Simulation summary

CaMg5Se6 (C2/m) by HSE => unit cell volume (24 atoms) 513.0 Å³
Ba3LuO9Ru2 (P6_3/mmc) by r²SCAN => unit cell volume (Z = 2) 429.3 Å³
NiRu (R-3m) by optB86b-vdW => unit cell volume (hexagonal axes, 6 atoms) 73.40 Å³, volume per atom 12.23 Å³
Bi5InZr3 (P6/mmm) by PET-OMat-S (machine-learned potential) => unit cell volume (9 atoms) 287.7 Å³